WC gives Si_N (site 1 of 4) in HfTi5N4O6 (space group Cm) (1 in every 12 substituted) (remark: doubtful: it includes the strain energy of another functional's geometry) a substitutional energy of 6.12 eV. r²SCAN + SOC predicts that ErAgGe (space group P-62m) (remark: The undoped crystal's own electrons and holes change the coefficient by 10 μV/K or more up to 10²⁰ per cm³ at 300 K, up to 10²¹ at 600 K and up to 10²¹ at 900 K, and the second set's often at heavier doping and lower temperature too. Those values, of which some even have their sign reversed, hang on the overlap, and on giving electrons and holes the same relaxation time. r2SCAN can close a real gap. In the DFT code and without spin-orbit coupling, HSE06 gives these bands no gap) has an intrinsic a-axis conductivity per unit relaxation time (σ_a/τ) at T = 300 K of 16 ×10¹⁸ per Ω m s, an intrinsic a-axis conductivity per unit relaxation time (σ_a/τ) at T = 600 K of 19 ×10¹⁸ per Ω m s, an intrinsic a-axis conductivity per unit relaxation time (σ_a/τ) at T = 900 K of 23 ×10¹⁸ per Ω m s, an intrinsic electrical conductivity in the c direction divided by the relaxation time at 300 K of 77 ×10¹⁸ per Ω m s, an intrinsic electrical conductivity in the c direction divided by the relaxation time at 600 K of 82 ×10¹⁸ per Ω m s and an intrinsic electrical conductivity in the c direction divided by the relaxation time at 900 K of 89 ×10¹⁸ per Ω m s. HSE06 gives FeCr3N8 (space group P-6m2) a calculated minimum direct band gap of 0.71 eV. HSE06 gives TaTiCo3Cu (space group R3m) (under uniaxial strain of +1.6% in the [0001] direction) a mean density of states in a window of roughly ±0.2 eV centred on E_F of 0.608 states/eV per atom, an E_strain of 3.125 meV per atom and a uniaxial stress (tension positive) of 4.813 GPa. r²SCAN+U and HSE06 gives FeZr3F15 (space group R-3c) a maximum polar-mode LO frequency ω_LO of 662 cm-1. r2SCAN predicts that β-SrNH has a volume of 13.9 A^3/atom. the study of a defect (r²SCAN+rVV10, against HSE06's band edges) predicts that Va_Se in HgZn4Se5 (space group I-4) has a defect formation energy for a midgap Fermi level, minimized over the allowed atomic chemical potentials of 1.87 eV. r²SCAN+rVV10 predicts that P4/mmm TaRu(101) on Pnma NiSi(001) has a work of separation W_sep of 4.01 J m-2, a shortest nearest-neighbor distance across the interface of 2.31 angstrom and a work function of TaRu minus that of NiSi of 0.00833 eV. r2SCAN predicts that CsScZr2N4 (space group R-3m) has a density of 5.94 g/cm³, a formation energy ΔE_cp relative to the most competing phases of 16 meV per atom and a cohesive energy E_c of 6.01 eV per atom. r²SCAN shifted to the HSE06 gap gives RbNaPuO3 (space group P21/m) a direct absorption onset at α = 1 μm⁻¹ of 3.24 eV, a calculated offset of the absorption onset above the band gap of 0.06 eV, a direct absorption onset at α = 10 μm⁻¹ of 4.10 eV, a direct optical absorption coefficient α at λ = 589 nm of 0.00 per μm and a limiting efficiency of a 0.5-micrometre-thick solar cell based on the direct absorption spectrum of 2.1 %. r2SCAN gives Y2HfAu6 (space group C2/m) an absorptive part of the interband relative permittivity at 3 eV of 11 and an absorptive part of the interband relative permittivity at 5 eV of 9.5. SOGGA11-X gives KNaLiCu3P2 (space group R3m) an onset energy of strong light absorption (abs. coeff. 10/μm) of 2.898 eV, a refractive index at 589 nm of 2.895, a refractive index at 193 nm of 2.246 and an imaginary refractive index (193 nm) of 1.951. r2SCAN predicts that Sr2Ir3CuAs4 (space group P-4m2) has an unsigned quadrupole coupling constant (QCC) of Cu of 9.29 MHz and a highest nuclear quadrupole resonance frequency of copper of 4.65 MHz. r2SCAN predicts that Ba6Ni25S27 (space group Pm-3m) has a distance between the nearest nickel and sulfur atoms of 2.19 angstrom and a distance between the nearest barium and sulfur atoms of 3.06 angstrom. r2SCAN gives NiCu12Au3 (space group P4/mmm) a Cu–Cu nearest-neighbor distance of 2.49 angstrom, a distance between the nearest nickel and copper atoms of 2.49 angstrom and a distance between the nearest copper and gold atoms of 2.62 angstrom. r2SCAN gives chalcopyrite AgAlS2 (space group I-42d) a lattice thermal conductivity along the most conductive direction at 300 K (BTE, r2SCAN) of 1.20 W m⁻¹ K⁻¹.